DFT results

Within PET-OMAD-S (machine-learned potential), Mg8TeS3Se4 in R-3m, No. 166 is found to have a unit cell volume (hexagonal axes) of 954.4 Å³, a number of formula units Z of 3 and a volume per atom of 19.88 Å³.